First-principles data

* orthorhombic GeS: rev-vdW-DF2 conventional cell volume (Z = 4) 166.9 Å³
* LuAlO₃ in R3c: DFT (r2SCAN) conventional cell volume (hexagonal axes) 300.3 Å³, number of formula units Z 6
* Al₂Te₂S in P1: DFT (PBEsol) conventional cell volume (Z = 2) 274.6 Å³, volume per atom 27.46 Å³
* Ba₂CuReO₆ in Fm-3m: DFT (r2SCAN) conventional cell volume (40 atoms) 545.6 Å³
* K₂YTe₂F in Cmmm: MACE-MPA-0 (machine-learned potential) conventional cell volume 390.4 Å³, number of atoms in the cell 12, volume per atom 32.53 Å³
* TaNb₃Bi₄ in C2: DFT (PBEsol) conventional cell volume 358.8 Å³, number of atoms in the cell 16, volume per atom 22.43 Å³
* BaLa3Ru2 in P6/mmm: DFT (r2SCAN) conventional cell volume (Z = 1) 182.2 Å³, volume per atom 30.36 Å³
* TaNbN in P-3m1: LAK conventional cell volume (Z = 2) 84.07 Å³, volume per atom 14.01 Å³